According to hybrid DFT (HSE06), lanthanum aluminum lead germanide (La2Al2Pb3Ge) (P3m1) (uniaxially strained by +0.8% along [11-20]) has a near-Fermi-level density of states (DOS, window half-width ≈ 0.2 eV) of 0.419 states/eV per atom, an energy difference ΔE with respect to the unstrained lattice of 0.356 meV atom⁻¹ and a σ (uniaxial, tension positive) of 0.474 GPa.
At the DFT (LDA) level, the Ba-Rh-Sn compound BaRh3Sn2 (P6/mmm) (ε_biax = -1% in the (11-20) plane) shows a near-Fermi-level density of states (DOS, window half-width ≈ 0.2 eV) of 0.359 states/eV per atom.
According to LAK, infinite-layer SrCuO2 has a near-Fermi-level density of states (DOS, window half-width ≈ 0.2 eV) of 0.174 states/eV per atom and a mean Fermi velocity ⟨v_F⟩ of 6.893 10⁵ m/s.
At the WC level, the V-Fe-Co-Ni compound VFeCoNi (Pmmm) (remark: doubtful) shows a near-Fermi-level density of states (DOS, window half-width ≈ 0.2 eV) of 0.578 states/eV per atom, a mean Fermi velocity ⟨v_F⟩ of 2.959 10⁵ m/s, a near-E_F spin polarization of -47.09 % and a highest spin magnetic moment among all atomic sites of 1.701 μ_B.
According to DFT-PBEsol, zirconium tantalum carbide (ZrTaC) (R3m) (in the TiTaC lattice) has a near-Fermi-level density of states (DOS, window half-width ≈ 0.2 eV) of 0.588 states/eV per atom, a mean Fermi velocity ⟨v_F⟩ of 4.325 10⁵ m/s, a polarization-averaged intraband plasma energy of 5.225 eV, a Drude plasma frequency for light polarized in the basal plane of 5.098 eV, an ω_p ∥ c of 5.469 eV and a ρ_0λ averaged over transport directions of 9.640 10⁻¹⁶ Ω m².
At the DFT-PBEsol level, the (001) surface of ZrTe2 (C2/m) (14.5 Å film) shows a near-Fermi-level density of states (DOS, window half-width ≈ 0.2 eV) of 0.391 states/eV per atom.
At the DFT-PBEsol level, the (10-10) surface plane of manganese iron silicide (MnFeSi) (P-62m) (5.5 Å thick) shows a near-Fermi-level density of states (DOS, window half-width ≈ 0.2 eV) of 0.863 states/eV per atom, a near-E_F spin polarization of -32.31 % and a highest spin magnetic moment among all atomic sites of 3.189 μ_B.
According to N12, sodium zirconium oxide (NaZr3O6) (Cm) has a near-Fermi-level density of states (DOS, window half-width ≈ 0.2 eV) of 0.357 states/eV per atom.